Simulation summary

CdReO4Br (C2/m) by r2SCAN -> hull distance 10 meV atom⁻¹, atomisation energy per atom 4.61 eV atom⁻¹, ρ 4.88 g/cc, ΔEf with SOC -1.552 eV atom⁻¹